Simulation summary

Q: What does SevenNet-l3i5 (machine-learned potential) give for BrMoTe (No. 216)?
A: The unit cell volume is 1252 Å³, the number of atoms in the cell is 48 and the volume per atom is 26.08 Å³.

Q: What does r²SCAN+U give for calcite-type cobaltous carbonate?
A: The unit cell volume (hexagonal axes) is 281.1 Å³, the number of formula units Z is 6 and the volume per atom is 9.370 Å³.